Calculated properties

PET-OMAD-S (machine-learned potential) run on ScHfBi (space group P4/nmm) finished: cell volume = 140.4 Å³, number of formula units Z = 2
HSE12 run on Pt2Au (space group P-3m1, no. 164) finished: volume of the conventional unit cell = 47.46 Å³, number of formula units Z = 1, volume per atom = 15.82 Å³
DFT-PBEsol run on CuHP2O6 (space group R32, no. 155) finished: volume of the unit cell (hexagonal axes, 30 atoms) = 220.6 Å³, volume per atom = 7.353 Å³
DFT-PBEsol run on MgTl2SnS4 (space group I-42m) finished: unit cell volume = 389.4 Å³, number of atoms in the cell = 16
PBE+U run on K2CoGaF7 (space group Imma, no. 74) finished: cell volume = 656.5 Å³, number of atoms in the cell = 44
MACE-MPA-0 (machine-learned potential) run on VCo3 (space group Pm-3m) finished: cell volume = 43.99 Å³, number of formula units Z = 1
DFT-r2SCAN run on ScTiAu4 (space group P4/mmm, no. 123) finished: unit cell volume = 105.3 Å³, number of atoms in the cell = 6
DFT-PBE run on TlF (space group P6_3/mmc, no. 194) finished: volume of the conventional unit cell = 91.92 Å³, number of atoms in the cell = 4
DFT-r2SCAN run on Bi2O3 (space group I2_13, no. 199) finished: unit cell volume (Z = 16) = 1449 Å³
TM run on Ba2CdH6 (space group P-3m1, no. 164) finished: volume of the conventional unit cell (Z = 1) = 127.2 Å³
r2SCAN0 run on GdPt2 (space group Fd-3m) finished: unit cell volume = 447.6 Å³, number of formula units Z = 8
DFT-HSE06 run on Cd4SeTe3 (space group P3m1) finished: unit-cell volume (8 atoms) = 270.5 Å³
DFT-PBEsol run on Sc4InAl3N8 (space group R3m, no. 160) finished: volume of the conventional unit cell (hexagonal axes) = 492.5 Å³, number of atoms in the cell = 48
DFT-PBEsol run on Heusler TiPd2Sn (space group Fm-3m) finished: cell volume (Z = 4) = 259.5 Å³
SCAN run on HfPbGeSiO8 (space group P-1, no. 2) finished: cell volume = 129.4 Å³, number of atoms in the cell = 12
PET-OMat-S (machine-learned potential) run on orthorhombic CsPbBr3 (space group Pnma, no. 62) finished: unit cell volume (20 atoms) = 838.4 Å³
r2SCAN+rVV10 run on C7H6CuIN4 (space group C2, no. 5) finished: unit-cell volume = 902.1 Å³, number of formula units Z = 4
r2SCAN+rVV10 run on C10H12Se4 (space group P2_1/c, no. 14) finished: volume of the conventional unit cell (Z = 2) = 610.5 Å³, volume per atom = 11.74 Å³
DFT-HSE06 run on In5NSb4 (space group I-4, no. 82) finished: conventional cell volume = 595.7 Å³, number of formula units Z = 2
DFT-r2SCAN run on Na2Tl3MnO4 (space group P1) finished: conventional cell volume = 187.1 Å³, number of formula units Z = 1
DFT-r2SCAN run on Ti4VAl3 (space group I4/mmm, no. 139) finished: cell volume = 252.0 Å³, number of atoms in the cell = 16
OFR2 run on HfAs (space group R3m, no. 160) finished: cell volume V (hexagonal axes) = 232.9 Å³, number of formula units Z = 6, volume per atom = 19.41 Å³
DFT-PBE run on FeGeSi (space group Ima2) finished: unit-cell volume = 160.0 Å³, number of formula units Z = 4, volume per atom = 13.33 Å³
DFT-r2SCAN run on Li3AgI4 (space group Pc, no. 7) finished: unit cell volume = 536.4 Å³, number of atoms in the cell = 16
r2SCAN+rVV10 run on NaHgAs (space group P-62m, no. 189) finished: unit cell volume = 199.5 Å³, number of atoms in the cell = 9, volume per atom = 22.17 Å³
DFT-r2SCAN run on Li2LaBiSe3S (space group Pm, no. 6) finished: conventional cell volume = 197.5 Å³, number of atoms in the cell = 8
DFT-PBEsol run on Pd2ZrPb3 (space group Fmm2, no. 42) finished: cell volume V = 522.1 Å³, number of formula units Z = 4
DFT-r2SCAN run on Li2PtIn (space group F-43m, no. 216) finished: cell volume (Z = 4) = 253.3 Å³, volume per atom = 15.83 Å³
DFT-PBE run on CrNi3Si4 (space group R3, no. 146) finished: cell volume V (hexagonal axes, 24 atoms) = 278.6 Å³
r2SCAN+rVV10 run on Tl2Ag2TeS (space group Pmn2_1, no. 31) finished: volume of the unit cell = 298.3 Å³, number of atoms in the cell = 12
DFT-r2SCAN run on SbAsS3 (space group P2_1/c, no. 14) finished: volume of the conventional unit cell = 542.4 Å³, number of formula units Z = 4
DFT-r2SCAN run on TaHfC2 (space group P4/mmm, no. 123) finished: volume of the conventional unit cell (Z = 1) = 46.86 Å³